First-principles data

According to HSE06 hybrid DFT, bismuth oxysulphide [Pnnm] (+0.5% uniaxial strain along [001]) has a theoretical E_g^dir of 2.084 eV.
According to TPSSh, Ge3O8Si [P2/m] has a theoretical E_g^dir of 3.684 eV.
According to r2SCAN meta-GGA, B2NP [P-4m2] (+3% biaxial strain in the (110) plane, other dimensions held) has a theoretical E_g^dir of 1.611 eV.
According to r2SCANh, CClSb [I4mm] (at 1.5 GPa) has a theoretical E_g^dir of 2.756 eV.